Simulation summary

Formula  Space group  Functional  Density of states at the Fermi level [per eV per atom]
Ta3V8Mo  P3m1  DFT-r2SCAN  0.55
Al2MgY2  P4/mbm  DFT-r2SCAN  0.63
Al2Ho3Ni6  Im-3m  DFT-r2SCAN  0.53
AgCaGaSr  F-43m  DFT-r2SCAN  0.69
FeGa3Sr  Pm-3m  DFT-r2SCAN  0.45
Al2CoRu  Fm-3m  DFT-r2SCAN  0.28
LaNiSi  P213  DFT-r2SCAN  0.88
TiSnS3  P21/m  r2SCAN+rVV10  0.19
Mg2PtZn  Cmcm  DFT-r2SCAN  0.34
LaY2ScS4  P2/m  DFT-r2SCAN  0.52
Ba4Ga3Pt  Pmm2  DFT-r2SCAN  0.98
CInZr6  R-3  DFT-r2SCAN  0.62
Bi12Cl2Rh3  Fddd  r2SCAN+rVV10  0.084
La2RuY  Pnma  DFT-r2SCAN  0.98
Cu3NiSe4  I-42m  DFT-r2SCAN  0.71
TiCrIrAl  F-43m  DFT-r2SCAN  0.69
Au3Mn  I4/mmm  DFT-r2SCAN  0.35
Ir3La2NiSn4  P-4m2  DFT-r2SCAN  0.59
AuHfZn2  Cmcm  DFT-r2SCAN  0.39
O7P2Rb2Yb  C2/c  DFT-r2SCAN  0.13
BiTeS  C2/m  r2SCAN+rVV10  0.045
AgAu6GaSr2  C2/m  DFT-r2SCAN  0.31
Ga2SnSr  Pnma  DFT-r2SCAN  0.25
AuPd9Ta2  P4/mmm  DFT-r2SCAN  0.20